* SrO (P63/mmc): HSE06 formation energy -2.67 eV/atom [expt.: SrO (NaCl type, Fm-3m): formation enthalpy -592 kJ/mol (298 K)]
* La₆CBi₂N (Fm-3m): r2SCAN+rVV10 (remark: metallic, and in good metals electrons carry most of the heat) bulk over shear modulus 1.78, longitudinal sound speed 4.03 km/s, transverse sound speed 2.28 km/s, mean sound speed 2.54 km/s, Debye temperature 251 K, minimum lattice thermal conductivity 0.53 W/(m K)
* I4₁/amd LuPO₄ (110) grown on Pmn2₁ Cu₂MgSiS₄ (110): r2SCAN+rVV10 work of separation 0.892 J/m², shortest distance across 1.97 Å, interface dipole -0.325 eV
* SrGe2P2 (P42mc): r2SCAN shifted to the HSE06 gap calculated onset above band gap 0.91 eV, onset of direct absorption at 10 per μm 2.31 eV, direct absorption at 589 nm 3.4 per μm, efficiency of an ideal solar cell 0.5 μm thick by direct absorption 11.8 %
* TcK₅O₆ (C2/m): r²SCAN field gradient Vzz (Tc) -1.58 ×10²¹ V/m², field gradient's asymmetry (Tc) 0.27, quadrupole coupling size (Tc) 4.94 MHz, highest NQR line (Tc) 0.819 MHz
* AgH (P6₃/mmc): HISS lowest optical phonon at the zone centre (negative if imaginary) -1187 cm⁻¹
* Cu₅Pd₆Fe (Cmmm): r²SCAN elastic constant (C44) 105 GPa, elastic constant (C55) 103 GPa, elastic constant (C66) 17.9 GPa
* SnSrBaSe₄ (Ama2): r2SCAN+rVV10 electron mass (along c) 0.46 m_e, electron mass (along a) 0.61 m_e, electron mass (along b) 0.74 m_e
* Cmcm Ta3N5(110) on F-43m ZnS(100): r2SCAN+rVV10 work of separation 1.08 J/m², shortest distance across 2.00 Å, interface dipole -0.63 eV
* InPd₄Ba₂As₃ (P-4m2): r²SCAN mean Bader basin volume (Ba) 24.7 Å³, mean Bader basin volume (Pd) 20.7 Å³, mean Bader basin volume (In) 20.3 Å³, mean Bader basin volume (As) 21.8 Å³
* NpCs₂I₅Br (I4mm): HSE06 calculated least direct gap 2.25 eV
* ZnRuNb₆ (I4/mmm): r²SCAN electrons per atom (filled shells, Nb 4d) 4.3, band centre from the Fermi level (filled shells, Nb 4d) -1.95 eV, electrons per atom (filled shells, Ru 4d) 7.3, band centre from the Fermi level (filled shells, Ru 4d) -2.66 eV, electrons per atom (filled shells, Zn 3d) 9.9, band centre from the Fermi level (filled shells, Zn 3d) -7.31 eV